Simulation summary

* Rb2MnCl4F2 (I4/mmm): r2SCAN+U+rVV10 first-neighbor distance r(Mn–F) 1.81 Å, first-neighbor distance r(Mn–Cl) 2.29 Å, first-neighbor distance r(Rb–Cl) 3.35 Å